(O$_{2}$)BiF$_{6}$ in P$\bar{1}$ / r2SCAN+rVV10 and HSE06 / low-frequency dielectric constant: 7.5